DFT results

## Tl2AgMnBr6 (C2/m)
r2SCAN+U+rVV10 results
energy above hull: 33 meV/atom
states at Fermi level: 0.13 per eV per atom
unenhanced Sommerfeld coefficient: 3.1 mJ/(mol K²)
density: 6.03 g/cm³
formation energy with spin-orbit coupling: -0.813 eV/atom

## CrAl5 (P6_322)
r2SCAN results
energy above hull: 46 meV/atom
cohesive energy: 3.66 eV/atom
states at Fermi level: 0.33 per eV per atom
unenhanced Sommerfeld coefficient: 4.62 mJ/(mol K²)
density: 3.47 g/cm³

## Cu2CoSn3S8 (R-3m)
r2SCAN results
energy above hull: 2 meV/atom
cohesive energy: 3.76 eV/atom
states at Fermi level: 0.24 per eV per atom
unenhanced Sommerfeld coefficient: 8.0 mJ/(mol K²)
density: 4.88 g/cm³
formation energy with spin-orbit coupling: -0.476 eV/atom

## NbPt2Al3 (P4/mmm)
PBEsol+DMFT results
electronic heat capacity coefficient γ: 6.228 mJ/(mol K²)

## Co3Ni2 (11-20) (R-3m), slab thickness = 4.9 Å
PBEsol+DMFT results
electronic heat capacity coefficient γ: 114.25 mJ/(mol K²)

## ZrTiCu2Sn4 (P4mm)
r2SCAN results
energy above hull: 38 meV/atom
cohesive energy: 4.12 eV/atom
states at Fermi level: 0.57 per eV per atom
unenhanced Sommerfeld coefficient: 10.72 mJ/(mol K²)
density: 7.95 g/cm³
formation energy with spin-orbit coupling: -0.221 eV/atom

## ScV2B6 (10-10) (P6/mmm), slab thickness = 4.5 Å
PBEsol+DMFT results
electronic heat capacity coefficient γ: 15.750 mJ/(mol K²)

## Ag5Zn4Ga (P4/mmm)
r2SCAN results
energy above hull: 38 meV/atom
cohesive energy: 2.31 eV/atom
states at Fermi level: 0.23 per eV per atom
unenhanced Sommerfeld coefficient: 5.4 mJ/(mol K²)
density: 9.16 g/cm³